monoclinic Ag2CdSe2SiTe2 (C2, No. 5); HSE06 + SOC; undoped Seebeck coefficient (best conducting, 600 K): -670 μV/K; undoped Seebeck coefficient (best conducting, 900 K): -431 μV/K; undoped Seebeck coefficient (second, 600 K): -668 μV/K; undoped Seebeck coefficient (second, 900 K): -456 μV/K; undoped Seebeck coefficient (third, 600 K): -773 μV/K; undoped Seebeck coefficient (third, 900 K): -504 μV/K
cubic As4Se8Si (F-43m, No. 216); HSE06 + SOC; undoped Seebeck coefficient (600 K): -347 μV/K; undoped Seebeck coefficient (900 K): -237 μV/K
fibrous red elemental phosphorus; r²SCAN + SOC; undoped Seebeck coefficient (best conducting, 900 K): -385 μV/K; undoped Seebeck coefficient (second, 900 K): 431 μV/K; undoped Seebeck coefficient (third, 900 K): 484 μV/K
monoclinic S3SeSn3 (P2_1/m, No. 11); HSE06 + SOC; undoped Seebeck coefficient (best conducting, 300 K): 154 μV/K; undoped Seebeck coefficient (best conducting, 600 K): 183 μV/K; undoped Seebeck coefficient (best conducting, 900 K): 159 μV/K; undoped Seebeck coefficient (second, 300 K): -30 μV/K; undoped Seebeck coefficient (second, 600 K): -4 μV/K; undoped Seebeck coefficient (second, 900 K): 2 μV/K
rhombohedral As3InZn4 (R-3m, No. 166); HSE06 + SOC; undoped Seebeck coefficient (a, 600 K): -18 μV/K; undoped Seebeck coefficient (a, 900 K): -26 μV/K; undoped Seebeck coefficient (c, 300 K): -4 μV/K; undoped Seebeck coefficient (c, 600 K): -8 μV/K; undoped Seebeck coefficient (c, 900 K): -11 μV/K
tetragonal Ag2BeSe4Sn (I-4, No. 82); HSE06 + SOC; undoped Seebeck coefficient (900 K): -539 μV/K
tetragonal AsNdOZn (P4/nmm, No. 129); r²SCAN + SOC (remark: The undoped crystal's own electrons and holes change the coefficient by 10 μV/K or more up to 10¹⁸ per cm³ at 900 K, and the second set's often at heavier doping and lower temperature too. Those values hang on the gap, and on giving electrons and holes the same relaxation time. r2SCAN usually makes a gap too narrow. In the DFT code and without spin-orbit coupling, HSE06 gives these bands a gap of 1.61 eV); undoped Seebeck coefficient (600 K): -318 μV/K; undoped Seebeck coefficient (900 K): -202 μV/K
CaCdSn (P-62m); r²SCAN + SOC (remark: The undoped crystal's own electrons and holes change the coefficient by 10 μV/K or more up to 10²⁰ per cm³ at 300 K, up to 10²⁰ at 600 K and up to 10²⁰ at 900 K, and the second set's often at heavier doping and lower temperature too. Those values, of which some even have their sign reversed, hang on the overlap, and on giving electrons and holes the same relaxation time. r2SCAN can close a real gap. HSE06 gives these bands no gap); undoped Seebeck coefficient (300 K): -69 μV/K; undoped Seebeck coefficient (600 K): -79 μV/K; undoped Seebeck coefficient (900 K): -76 μV/K
monoclinic GeO6Pd2 (C2/m, No. 12); r²SCAN + SOC; undoped Seebeck coefficient (best conducting, 900 K): -518 μV/K; undoped Seebeck coefficient (second, 900 K): -491 μV/K; undoped Seebeck coefficient (third, 900 K): -617 μV/K
InSbSe (Pm); HSE06 + SOC; undoped Seebeck coefficient (best conducting, 900 K): -44 μV/K; undoped Seebeck coefficient (second, 900 K): -312 μV/K; undoped Seebeck coefficient (third, 900 K): -459 μV/K
monoclinic La2PdS3 (C2/c, No. 15); r²SCAN + SOC; undoped Seebeck coefficient (900 K): -343 μV/K
tetragonal NbTe4 (niobium tetratelluride) (P4/mcc, No. 124); r²SCAN + SOC (remark: The undoped crystal's own electrons and holes change the coefficient by 10 μV/K or more up to 10²¹ per cm³ at 300 K, up to 10²¹ at 600 K and up to 10²¹ at 900 K, and the second set's often at heavier doping and lower temperature too. Those values, of which some even have their sign reversed, hang on the overlap, and on giving electrons and holes the same relaxation time. r2SCAN can close a real gap. HSE06 gives these bands no gap); undoped Seebeck coefficient (300 K): -9 μV/K; undoped Seebeck coefficient (600 K): -16 μV/K; undoped Seebeck coefficient (900 K): -20 μV/K
tetragonal B2Rh5Sc2Ti (P4/mbm, No. 127); r²SCAN + SOC (remark: The undoped crystal's own electrons and holes change the coefficient by 10 μV/K or more up to 10²¹ per cm³ at 300 K, up to 10²¹ at 600 K and up to 10²¹ at 900 K, and the second set's often at heavier doping and lower temperature too. Those values, of which some even have their sign reversed, hang on the overlap, and on giving electrons and holes the same relaxation time. r2SCAN can close a real gap); undoped Seebeck coefficient (a, 300 K): -20 μV/K; undoped Seebeck coefficient (a, 600 K): -23 μV/K; undoped Seebeck coefficient (a, 900 K): -16 μV/K; undoped Seebeck coefficient (c, 300 K): -4 μV/K; undoped Seebeck coefficient (c, 600 K): -8 μV/K; undoped Seebeck coefficient (c, 900 K): -11 μV/K
monoclinic GeIn2S4 (C2/m, No. 12); r²SCAN + SOC (remark: The undoped crystal's own electrons and holes change the coefficient by 10 μV/K or more up to 10¹⁹ per cm³ at 900 K, and the second set's often at heavier doping and lower temperature too. Those values hang on the gap, and on giving electrons and holes the same relaxation time. r2SCAN usually makes a gap too narrow. HSE06 gives these bands a gap of 1.15 eV); undoped Seebeck coefficient (best conducting, 600 K): -86 μV/K; undoped Seebeck coefficient (best conducting, 900 K): -31 μV/K; undoped Seebeck coefficient (second, 600 K): 72 μV/K; undoped Seebeck coefficient (second, 900 K): 43 μV/K; undoped Seebeck coefficient (third, 600 K): -566 μV/K; undoped Seebeck coefficient (third, 900 K): -408 μV/K
Ba2BiO4 (P1); r²SCAN + SOC (remark: The undoped crystal's own electrons and holes change the coefficient by 10 μV/K or more up to 10¹⁹ per cm³ at 300 K, up to 10²⁰ at 600 K and up to 10²⁰ at 900 K, and the second set's often at heavier doping and lower temperature too. Those values, of which some even have their sign reversed, hang on the gap, and on giving electrons and holes the same relaxation time. r2SCAN usually makes a gap too narrow. HSE06 gives these bands a gap of 0.59 eV); undoped Seebeck coefficient (third, 300 K): -70 μV/K; undoped Seebeck coefficient (third, 600 K): 63 μV/K; undoped Seebeck coefficient (third, 900 K): 125 μV/K
hexagonal PbTe (lead monotelluride) (P6_3/mmc, No. 194); r²SCAN + SOC (remark: The undoped crystal's own electrons and holes change the coefficient by 10 μV/K or more up to 10²⁰ per cm³ at 300 K, up to 10²¹ at 600 K and up to 10²¹ at 900 K, and the second set's often at heavier doping and lower temperature too. Those values hang on the overlap, and on giving electrons and holes the same relaxation time. r2SCAN can close a real gap. HSE06 gives these bands no gap); undoped Seebeck coefficient (a, 300 K): 45 μV/K; undoped Seebeck coefficient (a, 600 K): 32 μV/K; undoped Seebeck coefficient (a, 900 K): 20 μV/K; undoped Seebeck coefficient (c, 600 K): -13 μV/K; undoped Seebeck coefficient (c, 900 K): -12 μV/K
tetragonal LiCa2C3H (P4/mbm, No. 127); r²SCAN + SOC; undoped Seebeck coefficient (a, 900 K): 452 μV/K; undoped Seebeck coefficient (c, 900 K): -362 μV/K
Ag2ZnSnTe4 (I-4); r²SCAN + SOC (remark: The undoped crystal's own electrons and holes change the coefficient by 10 μV/K or more up to 10¹⁹ per cm³ at 600 K and up to 10¹⁹ at 900 K, and the second set's often at heavier doping and lower temperature too. Those values, of which some even have their sign reversed, hang on the gap, and on giving electrons and holes the same relaxation time. r2SCAN usually makes a gap too narrow. HSE06 gives these bands a gap of 0.69 eV); undoped Seebeck coefficient (a, 300 K): -357 μV/K; undoped Seebeck coefficient (a, 600 K): -167 μV/K; undoped Seebeck coefficient (a, 900 K): -92 μV/K; undoped Seebeck coefficient (c, 300 K): -302 μV/K; undoped Seebeck coefficient (c, 600 K): -136 μV/K; undoped Seebeck coefficient (c, 900 K): -30 μV/K
tetragonal As4SiSnZn2 (I-4, No. 82); HSE06 + SOC; undoped Seebeck coefficient (a, 900 K): -423 μV/K; undoped Seebeck coefficient (c, 900 K): -280 μV/K
monoclinic CaSc2Te4 (P2/m, No. 10); r²SCAN + SOC (remark: The undoped crystal's own electrons and holes change the coefficient by 10 μV/K or more up to 10¹⁸ per cm³ at 300 K, up to 10¹⁹ at 600 K and up to 10²⁰ at 900 K, and the second set's often at heavier doping and lower temperature too. Those values hang on the gap, and on giving electrons and holes the same relaxation time. r2SCAN usually makes a gap too narrow. HSE06 gives these bands a gap of 0.54 eV); undoped Seebeck coefficient (third, 300 K): 20 μV/K; undoped Seebeck coefficient (third, 600 K): -42 μV/K; undoped Seebeck coefficient (third, 900 K): -59 μV/K
orthorhombic AgInS4Te (Imma, No. 74); r²SCAN + SOC (remark: The undoped crystal's own electrons and holes change the coefficient by 10 μV/K or more up to 10¹⁸ per cm³ at 600 K and up to 10¹⁹ at 900 K, and the second set's often at heavier doping and lower temperature too. Those values, of which some even have their sign reversed, hang on the gap, and on giving electrons and holes the same relaxation time. r2SCAN usually makes a gap too narrow. HSE06 gives these bands a gap of 1.16 eV); undoped Seebeck coefficient (a, 600 K): -413 μV/K; undoped Seebeck coefficient (a, 900 K): -261 μV/K; undoped Seebeck coefficient (b, 600 K): -504 μV/K; undoped Seebeck coefficient (b, 900 K): -374 μV/K; undoped Seebeck coefficient (c, 600 K): -479 μV/K; undoped Seebeck coefficient (c, 900 K): -288 μV/K
rhombohedral ordered CdTe0.5S0.5 (R3m, No. 160); HSE06 + SOC; undoped Seebeck coefficient (300 K): -357 μV/K; undoped Seebeck coefficient (600 K): -208 μV/K; undoped Seebeck coefficient (900 K): -160 μV/K
Ca3BiP (Pnma); r²SCAN + SOC (remark: The undoped crystal's own electrons and holes change the coefficient by 10 μV/K or more up to 10¹⁸ per cm³ at 900 K, and the second set's often at heavier doping and lower temperature too. Those values hang on the gap, and on giving electrons and holes the same relaxation time. r2SCAN usually makes a gap too narrow); undoped Seebeck coefficient (600 K): -109 μV/K; undoped Seebeck coefficient (900 K): -117 μV/K
monoclinic CuGe2P3 (Cc, No. 9); r²SCAN + SOC (remark: The undoped crystal's own electrons and holes change the coefficient by 10 μV/K or more up to 10¹⁸ per cm³ at 300 K, up to 10¹⁹ at 600 K and up to 10²⁰ at 900 K, and the second set's often at heavier doping and lower temperature too. Those values, of which some even have their sign reversed, hang on the gap, and on giving electrons and holes the same relaxation time. r2SCAN usually makes a gap too narrow. HSE06 gives these bands a gap of 0.64 eV); undoped Seebeck coefficient (third, 300 K): -275 μV/K; undoped Seebeck coefficient (third, 600 K): -172 μV/K; undoped Seebeck coefficient (third, 900 K): -125 μV/K
WS2 (P-6m2); r²SCAN + SOC (remark: The undoped crystal's own electrons and holes change the coefficient by 10 μV/K or more up to 10¹⁸ per cm³ at 900 K, and the second set's often at heavier doping and lower temperature too. Those values hang on the gap, and on giving electrons and holes the same relaxation time. r2SCAN usually makes a gap too narrow. HSE06 gives these bands a gap of 1.59 eV); undoped Seebeck coefficient (600 K): -172 μV/K; undoped Seebeck coefficient (900 K): -132 μV/K
rhombohedral As4Se3 (tetraarsenic triselenide) (R-3m, No. 166); r²SCAN + SOC (remark: The undoped crystal's own electrons and holes change the coefficient by 10 μV/K or more up to 10¹⁹ per cm³ at 300 K, up to 10²⁰ at 600 K and up to 10²⁰ at 900 K, and the second set's often at heavier doping and lower temperature too. Those values, of which some even have their sign reversed, hang on the gap, and on giving electrons and holes the same relaxation time. r2SCAN usually makes a gap too narrow. HSE06 gives these bands a gap of 0.14 eV); undoped Seebeck coefficient (300 K): 15 μV/K; undoped Seebeck coefficient (600 K): -24 μV/K; undoped Seebeck coefficient (900 K): -48 μV/K
orthorhombic Cd2HgS3 (Cmc2_1, No. 36); r²SCAN + SOC (remark: The undoped crystal's own electrons and holes change the coefficient by 10 μV/K or more up to 10¹⁸ per cm³ at 900 K, and the second set's often at heavier doping and lower temperature too. Those values hang on the gap, and on giving electrons and holes the same relaxation time. r2SCAN usually makes a gap too narrow. HSE06 gives these bands a gap of 1.60 eV); undoped Seebeck coefficient (a, 600 K): -652 μV/K; undoped Seebeck coefficient (a, 900 K): -423 μV/K; undoped Seebeck coefficient (b, 600 K): -651 μV/K; undoped Seebeck coefficient (b, 900 K): -421 μV/K; undoped Seebeck coefficient (c, 600 K): -696 μV/K; undoped Seebeck coefficient (c, 900 K): -445 μV/K
monoclinic In2SeTe2 (Cc, No. 9); HSE06 + SOC; undoped Seebeck coefficient (best conducting, 900 K): -360 μV/K; undoped Seebeck coefficient (second, 900 K): -664 μV/K; undoped Seebeck coefficient (third, 900 K): -489 μV/K
orthorhombic Cd3Se4TeZn2 (Imm2, No. 44); HSE06 + SOC; undoped Seebeck coefficient (a, 900 K): -67 μV/K; undoped Seebeck coefficient (b, 900 K): -748 μV/K; undoped Seebeck coefficient (c, 900 K): -628 μV/K
GeSe (R-3m); HSE06 + SOC; undoped Seebeck coefficient (300 K): -190 μV/K; undoped Seebeck coefficient (600 K): -117 μV/K; undoped Seebeck coefficient (900 K): -92 μV/K
monoclinic RbSb2 (C2/m, No. 12); r²SCAN + SOC (remark: The undoped crystal's own electrons and holes change the coefficient by 10 μV/K or more up to 10¹⁸ per cm³ at 600 K and up to 10¹⁹ at 900 K, and the second set's often at heavier doping and lower temperature too. Those values, of which some even have their sign reversed, hang on the gap, and on giving electrons and holes the same relaxation time. r2SCAN usually makes a gap too narrow. HSE06 gives these bands a gap of 0.83 eV); undoped Seebeck coefficient (best conducting, 300 K): -896 μV/K; undoped Seebeck coefficient (best conducting, 600 K): -504 μV/K; undoped Seebeck coefficient (best conducting, 900 K): -375 μV/K; undoped Seebeck coefficient (second, 300 K): 52 μV/K; undoped Seebeck coefficient (second, 600 K): 133 μV/K; undoped Seebeck coefficient (second, 900 K): 138 μV/K
SiTe (Cmc21); r²SCAN + SOC (remark: The undoped crystal's own electrons and holes change the coefficient by 10 μV/K or more up to 10¹⁸ per cm³ at 600 K and up to 10¹⁹ at 900 K, and the second set's often at heavier doping and lower temperature too. Those values, of which some even have their sign reversed, hang on the gap, and on giving electrons and holes the same relaxation time. r2SCAN usually makes a gap too narrow. HSE06 gives these bands a gap of 0.91 eV); undoped Seebeck coefficient (300 K): -386 μV/K; undoped Seebeck coefficient (600 K): -222 μV/K; undoped Seebeck coefficient (900 K): -156 μV/K